1. FrNa2PS4 in I-42m: r2SCAN+rVV10 electric field gradient Vzz at Fr -7.96 ×10²¹ V/m², ηQ(Fr) 0.00, electric field gradient Vzz at Na 1.05 ×10²¹ V/m², ηQ(Na) 0.00, Na NQCC (absolute value) 2.64 MHz, maximum sodium nuclear quadrupole resonance (NQR) frequency 1.32 MHz
2. La4AgGa12 in Im-3m: r2SCAN meta-GGA elastic constant C11 119 GPa, elastic constant C12 46.4 GPa, elastic constant C44 53.2 GPa
3. PtPdSi4 in P4/mmm: r2SCAN meta-GGA mean atomic volume 16.0 Å3/atom
4. PtSiS in Pca21: r2SCAN meta-GGA specific heat at constant volume at 298 K 0.249 J/g·K
5. Ni7AlSb2P2 in I4/mmm: r2SCAN meta-GGA R(450 nm) 59 %, R(550 nm) 61 %, R(633 nm) 68 %, R(650 nm) 69 %
6. V2CP MAX phase: r2SCAN meta-GGA Re εr at 633 nm wavelength 2.3, absorptive part ε2 of the complex permittivity for 633 nm light 20
7. chalcopyrite beryllium silicon nitride in I-42d, +1.5% equibiaxial strain in (100), other strain components zero: HSE06+BSE n_BSE(589 nm) 2.187
8. Zr3NiRhIrAl3 in P-6: r2SCAN meta-GGA zirconium 4d occupation number per atom 3.0, barycentre of the filled part of the Zr 4d band referenced to the Fermi energy -2.63 eV, nickel 3d occupation number per atom 8.9, barycentre of the filled part of the Ni 3d band referenced to the Fermi energy -2.29 eV, rhodium 4d occupation number per atom 8.3, barycentre of the filled part of the Rh 4d band referenced to the Fermi energy -3.07 eV
9. Sc8Ru2Zn in Imm2: r2SCAN meta-GGA (remark: metallic, and in good metals electrons carry most of the heat) ratio of bulk modulus to shear modulus 3.05, P-wave velocity VP 5.06 km s⁻¹, sound velocity vT (shear mode) 2.42 km s⁻¹, Debye-averaged speed of sound 2.72 km s⁻¹, Debye temperature 296 K, minimal lattice thermal conductivity (k_min) 0.73 W/(m K)
10. MgNb2O4 in Pbcm: HSE06 hybrid DFT high-frequency dielectric constant 7.87, refraction index 2.81, refractive index anisotropy (Δn) 1.328, reflectivity below the band gap 0.225, electronic part of the polarisability (αel) 13.2 Å³ per formula unit
11. Ag2SiS3 (1 0 0) surface in Imm2: r2SCAN+rVV10 γ_surf 0.36 J m⁻²
12. W2Pt4CuNi in P4/nmm: GGA-PBEsol formation energy -0.22 eV atom⁻¹